Compound & Symmetry & Method & Remark & Total magnetization [μB per formula unit] \\
\hline
CaOs$_2$O$_6$ & P$\bar{3}$1m, no. 162 & r2SCAN & - & 0.00 \\
PdCu$_2$Bi & C2/m, no. 12 & r2SCAN+rVV10 & - & 0.00 \\
NbP$_2$ & C2/m, no. 12 & r2SCAN & - & 0.00 \\
Na2MgUTe4 & P2/m & r2SCAN+rVV10 & - & 2.0 \\
MgAl2Te4 & I-4 & HSEsol & - & 0.00 \\
Ba$_2$PbHfO$_6$ & Fm$\bar{3}$m, no. 225 & r2SCAN & - & 0.00 \\
FePt$_{12}$In$_3$ & P4/mmm, no. 123 & mBEEF & - & 4.86 \\
CdGa$_4$As$_4$S & R3m, no. 160 & r2SCAN+rVV10 & - & 0.00 \\
CrAs & Pnma & LDA & - & 0.00 \\
Rb$_2$CdO$_2$ & P$\bar{6}$2m, no. 189 & r2SCAN & - & 0.00 \\
Li7Ho8CuO16 & Pm & r2SCAN & 4f moments left out & 0.00 \\
Hf4NbC4N & C2/m & r2SCAN & - & 0.00 \\
HfZn$_2$ & P6/mmm, no. 191 & r2SCAN & - & 0.00 \\
Sn$_2$RuTaO$_6$ & Pmm2, no. 25 & PBEsol & another spin order may be lower & 0.64 \\
Ca$_2$AgCu$_6$Pt$_7$O$_{24}$ & P$\bar{1}$, no. 2 & r2SCAN+U & the magnetic order is undecided & 3.01 \\
MgS & P3m1 & r2SCAN & - & 0.00 \\
NbRhBi & F$\bar{4}$3m, no. 216 & HISS & another spin order may be lower & 1.00 \\
DyRhSi & Pnma, no. 62 & r2SCAN & 4f moments left out & 0.00 \\
ScTaB$_3$ & Cmcm, no. 63 & r2SCAN & - & 0.00 \\
Ho$_6$Ni$_{16}$Si$_7$ & Fm$\bar{3}$m, no. 225 & r2SCAN & 4f moments left out & 0.00 \\
FeCo$_2$Ga & P4/mmm, no. 123 & HSE06 & other calculations of this phase find no net moment & 5.47 \\
EuPO$_3$ & P$\bar{3}$m1, no. 164 & r2SCAN+rVV10 & the magnetic order is undecided & 7.0 \\
Lu$_5$ScAl$_6$O$_{18}$ & Pmc2$_1$, no. 26 & r2SCAN & - & 0.00 \\
ZnVO$_3$ & Cmcm, no. 63 & r2SCAN+rVV10 & - & 1.0 \\